First-principles data

## Sm2S3 [Pnma]
HSE06+D3 results
remark: 4f moments left out
magnetic moment: 0.00 μB per atom

## K6Cu2O5 [C2/m]
r²SCAN shifted to the HSE06 gap results
principal index of refraction at λ = 589 nm with vibration direction 43° from c: 1.65
b-axis refractive index at 589 nm: 1.75
index of refraction at 589 nm along a principal axis tilted 40° from a: 2.04

## AuGeS [Amm2]
DFT (r2SCAN) results
R(450 nm): 39 %
R(550 nm): 33 %
R(633 nm): 24 %
R(650 nm): 26 %

## LaAgOS [P4bm]
DFT (r2SCAN) results
shear modulus: 26.0 GPa
modulus of elasticity: 70.1 GPa
negative ratio of transverse to axial strain: 0.35
density: 6.44 g/cm³
B: 73.6 GPa
universal elastic anisotropy index: 2.3
observed: LaAgOS (P4/nmm): density = 6.3 g/cm³ (directly measured, not from X-ray cell, measured density)